Simulation summary

Crystal & Theory & ΔE relative to the rutile structure [meV/atom] \\
\hline
cotunnite-type calcium dihydride & DFT-LDA & -185.7 \\